Simulation summary

Q: What does r²SCAN give for triclinic Li7Nb12O24 in P-1?
A: The unit cell volume is 468.3 Å³, the number of atoms in the cell is 43 and the volume per atom is 10.89 Å³.